DFT results

According to HSE06, HfV2Rh9 (P-3m1) has a unit cell volume (12 atoms) of 165.2 Å³ and a volume per atom of 13.77 Å³.

According to PET-OMAD-S (machine-learned potential), KLiTlBi (R3m) has a volume of the conventional unit cell (hexagonal axes) of 387.5 Å³ and a number of atoms in the cell of 12.

According to PBEsol, Zn2SeTe (R3m) has a cell volume (hexagonal axes, 24 atoms) of 602.3 Å³ and a volume per atom of 25.09 Å³.

According to HSE06+D3, Zn2AsI (I-42d) has a cell volume V of 421.4 Å³ and a number of formula units Z of 4.

According to LDA, Sb4S3Te3 (C2/m) has a unit cell volume of 558.6 Å³ and a number of formula units Z of 2.

At the r2SCAN level, La2NbO4 (I-4m2) shows a unit cell volume of 2351 Å³ and a number of atoms in the cell of 140.

According to rMS-RPBEl, Ge2SnS2Te (I4/mmm) has a conventional cell volume (Z = 2) of 296.5 Å³ and a volume per atom of 24.71 Å³.

At the HSE06+D3(BJ) level, HfZrS3Se (Cm) shows a volume of the unit cell of 263.7 Å³, a number of formula units Z of 2 and a volume per atom of 21.97 Å³.

According to r2SCAN, Ni4Au3 (I4/mmm) has a cell volume (14 atoms) of 190.3 Å³.

At the PBE level, SrTa2O6 (P-31m) shows a conventional cell volume (Z = 1) of 133.2 Å³.

At the PBEsol level, HfTiS4 (P21) shows a cell volume of 218.9 Å³ and a number of atoms in the cell of 12.

According to LDA, Zn2Ge2P3Sb (C2) has a cell volume V of 335.5 Å³, a number of formula units Z of 2 and a volume per atom of 20.97 Å³.

According to r2SCAN, Na2PdH2 (I4/mmm) has a volume of the unit cell (10 atoms) of 141.1 Å³.

According to PBE+U, RbMnFeF6 (C2/c) has a unit cell volume (Z = 4) of 611.6 Å³ and a volume per atom of 16.99 Å³.

At the HSE06 level, FeCo4Ni (P3m1) shows a unit-cell volume of 69.22 Å³ and a number of atoms in the cell of 6.

According to PBEsol, AgSe (I4/m) has a volume of the conventional unit cell (Z = 8) of 381.3 Å³.